First-principles data

Within rev-vdW-DF2, monoclinic S2 Se6 Sn3 W1 [P2/m] is found to have a unit-cell volume (12 atoms) of 293.1 Å³.
Within r2SCAN, Hf2O [Pnnm] is found to have a conventional cell volume of 91.43 Å³ and a number of atoms in the cell of 6.
Within mBEEF, hexagonal Ga1 Mg4 Pb1 Pt2 [P-6m2] is found to have a cell volume (8 atoms) of 151.4 Å³.
Within r2SCAN+U, hexagonal Mn1 O1 [P63/mmc] is found to have a unit-cell volume of 131.9 Å³ and a number of atoms in the cell of 12.
Within PET-OMat-S (machine-learned potential), MgSc4Al5 [P4/mmm] is found to have a unit cell volume of 193.6 Å³ and a number of formula units Z of 1.
Mo2SeS3 [Cm] was studied in PET-OMat-S+D3(BJ) (machine-learned potential), where its cell volume V equals 432.3 Å³, its number of formula units Z equals 4 and its volume per atom equals 18.01 Å³.
Within r2SCAN, hexagonal S3 Tl1 Y4 [P63/mmc] is found to have a cell volume of 371.0 Å³, a number of atoms in the cell of 16 and a volume per atom of 23.19 Å³.
SrMgAg2Al2 [C2/m] was studied in SOGGA, where its unit cell volume (Z = 2) equals 260.8 Å³ and its volume per atom equals 21.73 Å³.
tetragonal Fe4 V3 [I4/mmm] was studied in MACE-MPA-0 (machine-learned potential), where its unit cell volume (14 atoms) equals 170.8 Å³ and its volume per atom equals 12.20 Å³.
Within r2SCAN, monoclinic Se4 Ti2 V1 [Cm] is found to have a volume of the conventional unit cell (14 atoms) of 281.5 Å³.
Mg2ZnCdO4 [C2/m] was studied in SevenNet-0 (machine-learned potential), where its volume of the conventional unit cell equals 173.3 Å³ and its number of formula units Z equals 2.
Within r2SCAN+D3(BJ), orthorhombic Ge1 S1 [Imma] is found to have a conventional cell volume (8 atoms) of 207.8 Å³.
Within rVV10, sudovikovite (PtSe2) is found to have a unit cell volume (3 atoms) of 65.34 Å³ and a volume per atom of 21.78 Å³.
Within r2SCAN, cubic NaTaO3 [Pm-3m] is found to have a unit cell volume (Z = 1) of 61.41 Å³ and a volume per atom of 12.28 Å³.
Within HSE06, trigonal Hg2 Mn2 Se1 Te3 [P3m1] (remark: not the ground state) is found to have a conventional cell volume (8 atoms) of 261.3 Å³ and a volume per atom of 32.66 Å³.
Within HSE06, MgCdS2 [P-3m1] is found to have a unit cell volume (12 atoms) of 229.4 Å³ and a volume per atom of 19.11 Å³.
Within HSE06, anhydrite-type NaClO4 is found to have a unit cell volume (Z = 4) of 333.1 Å³ and a volume per atom of 13.88 Å³.
Within r2SCAN, trigonal Ru1 V2 [P-3m1] is found to have a unit cell volume (3 atoms) of 39.93 Å³.
NiTeSe [Pmn21] was studied in r2SCAN, where its cell volume (6 atoms) equals 121.5 Å³.
Within r2SCAN+rVV10, PtSi2As2 [Cc] is found to have a unit cell volume (Z = 8) of 727.6 Å³.
Within r2SCAN, rhombohedral Co1 Os1 Zr2 [R-3m] (remark: not the ground state) is found to have a cell volume V (hexagonal axes, 12 atoms) of 206.1 Å³ and a volume per atom of 17.17 Å³.
InAlPAs [Pmm2] was studied in PET-OMAD-S (machine-learned potential), where its cell volume equals 96.12 Å³ and its number of atoms in the cell equals 4.
Within PBE+U, cubic Bi1 Mn1 O6 Sr2 [Fm-3m] is found to have a volume of the unit cell of 552.8 Å³, a number of atoms in the cell of 40 and a volume per atom of 13.82 Å³.
Sc3AlN4 [P21/m] was studied in PBEsol, where its unit cell volume (16 atoms) equals 168.0 Å³.